DFT (PBE) run on zinc-blende GaAs finished: cell volume = 189.8 Å³, number of formula units Z = 4, volume per atom = 23.73 Å³
hybrid DFT (HSE06) run on aluminum zirconium oxide Al4Zr3O12 [R-3] finished: unit cell volume (hexagonal axes) = 595.1 Å³, number of atoms in the cell = 57
DFT (r2SCAN) run on Mg2La4TlGaN2 [I4/mmm] finished: unit cell volume (20 atoms) = 468.0 Å³, volume per atom = 23.40 Å³
DFT (PBE) run on NbTa2AsO10 [Amm2] finished: unit cell volume (Z = 2) = 458.2 Å³, volume per atom = 16.37 Å³
hybrid DFT (HSE06) run on rhombohedral B4C finished: unit cell volume (hexagonal axes, 45 atoms) = 328.9 Å³
DFT (r2SCAN) run on zirconium nickel sulfide Zr4NiS8 [C2/m] finished: cell volume = 527.1 Å³, number of formula units Z = 2
hybrid DFT (HSE06) run on intermetallic Rb2In3 [I4/mmm] finished: unit cell volume (20 atoms) = 772.8 Å³
PET-OMat-S (machine-learned potential) run on magnesium lead zinc telluride MgPb3Zn2Te6 [P3m1] finished: cell volume = 459.4 Å³, number of formula units Z = 1, volume per atom = 38.28 Å³
HSE12s+SOC run on intermetallic Sr4MgIn3 [R-3m] finished: conventional cell volume (hexagonal axes) = 826.4 Å³, number of formula units Z = 3
DFT (r2SCAN) run on lead hafnium tin sulfide Pb3HfSn2S9 [Cmmm] finished: cell volume (30 atoms) = 755.5 Å³
Stillinger-Weber (force field) run on Hg5S3SeTe [R3m] finished: unit cell volume (hexagonal axes) = 815.1 Å³, number of formula units Z = 3
DFT (r2SCAN) run on intermetallic Cr2Al [I4/mmm] finished: cell volume V = 80.22 Å³, number of formula units Z = 2
SevenNet-l3i5 (machine-learned potential) run on intermetallic MnZn3 [Pm-3m] (remark: not the ground state) finished: unit cell volume (Z = 1) = 55.97 Å³
PET-OMat-S (machine-learned potential) run on HgPb3STe3 [P3m1] finished: volume of the conventional unit cell (8 atoms) = 322.3 Å³
PET-OMat-S+D3(BJ) (machine-learned potential) run on Li2TiN2 [P-3m1] finished: cell volume V = 42.52 Å³, number of atoms in the cell = 5
r2SCAN+rVV10 run on Ge3TeSe2 [P3m1] finished: unit cell volume (Z = 1) = 145.7 Å³
DFT (r2SCAN) run on TaTiN2 [Pmc21] finished: volume of the unit cell (8 atoms) = 99.76 Å³
MACE-MPA-0 (machine-learned potential) run on intermetallic VCo5Al2 [R-3m] finished: unit cell volume (hexagonal axes) = 279.0 Å³, number of formula units Z = 3
PET-OMat-S (machine-learned potential) run on intermetallic BaSrZnAg [F-43m] finished: unit cell volume = 520.8 Å³, number of atoms in the cell = 16
HISS+SOC run on Y2FeRu3As2P2 [C2] finished: unit cell volume = 312.3 Å³, number of formula units Z = 2, volume per atom = 15.61 Å³
DFT (r2SCAN) run on intermetallic Lu2IrIn [Fm-3m] finished: cell volume = 339.8 Å³, number of formula units Z = 4
r2SCAN+rVV10 run on yttrium titanium antimonide Y4TiSb5 [Pmma] finished: unit-cell volume (40 atoms) = 1197 Å³, volume per atom = 29.92 Å³
r2SCAN+rVV10 run on Rb2Pt3Te4 [Fmmm] finished: unit cell volume (36 atoms) = 1114 Å³
MACE-MPA-0 (machine-learned potential) run on YSc2AlN4 [R-3m] finished: unit cell volume (hexagonal axes, 24 atoms) = 277.5 Å³, volume per atom = 11.56 Å³